Simulation summary

| Compound | Symmetry | Functional | Result |
|---|---|---|---|
| rock-salt ThC | Fm-3m | MACE-MPA-0 (a learned potential that was trained on PBE), at its own relaxed structure and not DFT's | cell volume (Z = 4) 152.5 Å³ |
| Ti₅AlSiC₃ | R3m | SevenNet-l3i5 (machine-learned potential) | cell volume (hexagonal axes) 387.0 Å³; number of atoms in the cell 30 |
| KCu₂Cl₄F | P4/mmm | r2SCAN | unit cell volume 156.1 Å³; number of atoms in the cell 8; volume per atom 19.51 Å³ |
| Y5AlSn2 | I4/mcm | r2SCAN | cell volume V (32 atoms) 911.7 Å³ |
| wurtzite AlSb | P6₃mc | PET-MAD-S 1.6+D3(BJ) (machine-learned potential) | unit cell volume 116.4 Å³; number of atoms in the cell 4; volume per atom 29.09 Å³ |
| PdInSb | I4/mmm | r2SCAN | unit cell volume (12 atoms) 267.5 Å³ |
| BaCa2Cu2In2 | R-3m | PBEsol | volume of the conventional unit cell (hexagonal axes) 591.4 Å³; number of atoms in the cell 21 |
| Sc₂Zn₃Al | Cm | PET-OMAD-S (machine-learned potential) | cell volume V (Z = 2) 205.0 Å³; volume per atom 17.08 Å³ |
| C₃H₁₂GaN | R3m | vdW-DF3-opt1 | unit-cell volume (hexagonal axes) 455.3 Å³; number of formula units Z 3 |
| rock-salt MgSe | Fm-3m | PET-OMat-S (machine-learned potential) | volume of the unit cell 167.0 Å³; number of formula units Z 4 |
| LiCo₂AsO₆ | C2/m | r2SCAN | volume of the unit cell (Z = 2) 200.6 Å³; volume per atom 10.03 Å³ |
| enargite-type Cu₃PS₄ | - | r2SCAN | volume of the conventional unit cell 274.2 Å³; number of atoms in the cell 16 |
| rock-salt ZnO | - | PBEsol+D3 | cell volume (8 atoms) 75.78 Å³ |
| Sr₂AlCrO₅ | Ima2 | r2SCAN | volume of the unit cell (Z = 4) 461.9 Å³ |
| MnFeGa₂ | I4/mmm | r2SCAN | cell volume V 107.8 Å³; number of formula units Z 2 |
| GaO | Immm | r2SCAN | unit cell volume 107.7 Å³; number of formula units Z 4 |
| rock-salt YbS | Fm-3m | PBE+SOC | unit cell volume (Z = 4) 171.1 Å³ |
| orthorhombic Ca₂Ge | - | optB88-vdW | unit cell volume (12 atoms) 327.4 Å³ |
| LaNiRhSn₂ | P4/nmm | PBEsol | volume of the unit cell (Z = 2) 203.5 Å³; volume per atom 20.35 Å³ |
| orthorhombic inverse perovskite Ca₃SiO | Pnma | HSE06 | cell volume V (20 atoms) 418.3 Å³ |
| ScZrP₂ | P4/mmm | r²SCAN+SOC | unit-cell volume 74.34 Å³; number of formula units Z 1; volume per atom 18.59 Å³ |
| wurtzite InN | - | PBE | cell volume (Z = 2) 64.49 Å³; volume per atom 16.12 Å³ |
| Ba₃Zn₂NiO₆ | C2 | r2SCAN | cell volume V 401.0 Å³; number of formula units Z 2; volume per atom 16.71 Å³ |
| Ti2V3Mo2 | C2/m | HSE12s | volume of the unit cell 203.8 Å³; number of atoms in the cell 14 |
| CaFeOS | P2₁ | HSE06 | volume of the conventional unit cell (Z = 2) 143.0 Å³ |
| Sr₂Rh₂Sn | C2/c | r2SCAN | cell volume (20 atoms) 490.8 Å³ |
| Hf₄Pd₃Au | Pm | HSE06 | cell volume V 151.8 Å³; number of formula units Z 1; volume per atom 18.97 Å³ |
| W₃Ge₂Si₄ | C2/m | PBE | unit cell volume 256.6 Å³; number of formula units Z 2 |
| Sn3O4 | P21/c | r²SCAN+rVV10 | volume of the conventional unit cell 226.0 Å³; number of formula units Z 2 |
| rock-salt BaTe | Fm-3m | r2SCAN | unit cell volume (Z = 4) 353.7 Å³; volume per atom 44.21 Å³ |
| Nb6RuZn | P4/mmm | r2SCAN | unit cell volume 136.2 Å³; number of atoms in the cell 8 |
| Ba₂BeN₂ | I4/mmm | PBEsol+D3(BJ) | volume of the conventional unit cell (Z = 2) 191.5 Å³; volume per atom 19.15 Å³ |